{"compound": "Tl₂PbCu(NO₂)₆", "space_group": "Fmmm", "method": "r2SCAN and HSE06", "ε∞": 3.43, "lattice contribution to the static dielectric constant": 12.1, "real part of the refractive index": 1.85, "birefringence": 0.087, "sub-bandgap reflectance": 0.089, "electronic polarizability [Å³ per formula unit]": 32.7}
{"compound": "yttrium orthochromite", "space_group": "Pnma", "method": "r2SCAN+U and HSE06", "highest polar longitudinal optical phonon frequency [cm⁻¹]": 730}